VMn5Ru6 [Cmmm, #65] by DFT (r2SCAN) -> minimum V–Ru interatomic distance 2.57 Å, minimum Mn–Ru interatomic distance 2.58 Å
LaNi4Cu [Cmmm, #65] by DFT (r2SCAN) -> closest Ni–Ni contact distance 2.42 Å, minimum Ni–Cu interatomic distance 2.50 Å, minimum La–Ni interatomic distance 2.80 Å
PbYCuSe3 [Cmcm, #63] by DFT (r2SCAN) -> minimum Cu–Se interatomic distance 2.44 Å, minimum Y–Se interatomic distance 2.86 Å, minimum Pb–Se interatomic distance 3.13 Å
Ag3MnS4 [I-42m, #121] by DFT (r2SCAN) -> minimum Mn–S interatomic distance 2.16 Å, minimum Ag–S interatomic distance 2.50 Å
FrCeAgS3 [Cmcm] by r2SCAN+rVV10 -> minimum Ag–S interatomic distance 2.48 Å, minimum Ce–S interatomic distance 2.76 Å, minimum Fr–S interatomic distance 3.55 Å
K3Pr2PmSe6 [C2/m, #12] by r2SCAN+rVV10 -> minimum Pm–Se interatomic distance 2.96 Å, minimum Pr–Se interatomic distance 2.99 Å, minimum K–Se interatomic distance 3.29 Å
KAgUCl6 [P-31c, #163] by r2SCAN+U -> minimum U–Cl interatomic distance 2.65 Å, minimum Ag–Cl interatomic distance 2.76 Å, minimum K–Cl interatomic distance 3.14 Å
TiGeF6 [Fm-3m, #225] by r2SCAN+U -> minimum Ti–F interatomic distance 1.88 Å, minimum Ge–F interatomic distance 2.22 Å
CsLaHgI6 [C2, #5] by r2SCAN+rVV10 -> minimum Hg–I interatomic distance 2.74 Å, minimum La–I interatomic distance 3.08 Å, minimum Cs–I interatomic distance 3.80 Å
SrCuGe [P-6m2] by DFT (r2SCAN) -> minimum Cu–Ge interatomic distance 2.41 Å, minimum Sr–Ge interatomic distance 3.34 Å
NdBi2O4Cl [P4/mmm, #123] by DFT (r2SCAN) -> minimum Bi–O interatomic distance 2.24 Å, minimum Nd–O interatomic distance 2.45 Å, minimum Bi–Cl interatomic distance 3.42 Å
HfTaNiP [P21/m, #11] by DFT (r2SCAN) -> minimum Ni–P interatomic distance 2.22 Å, minimum Ta–Ni interatomic distance 2.57 Å, minimum Hf–Ni interatomic distance 2.65 Å
Ra2NpS6 [P42/nmc] by r2SCAN+rVV10 -> closest S–S contact distance 2.07 Å, minimum Np–S interatomic distance 2.78 Å, minimum Ra–S interatomic distance 3.29 Å
K2Y2NpS6 [C2/m, #12] by r2SCAN+rVV10 -> minimum Np–S interatomic distance 2.70 Å, minimum Y–S interatomic distance 2.74 Å, minimum K–S interatomic distance 3.20 Å
BaSrMg2Si2 [P4mm, #99] by DFT (r2SCAN) -> minimum Mg–Si interatomic distance 2.80 Å, minimum Sr–Si interatomic distance 3.38 Å, minimum Ba–Si interatomic distance 3.42 Å
Tl2BiAsTe4 [P2/m, #10] by r2SCAN+rVV10 -> minimum As–Te interatomic distance 2.95 Å, minimum Bi–Te interatomic distance 3.12 Å, minimum Tl–Te interatomic distance 3.30 Å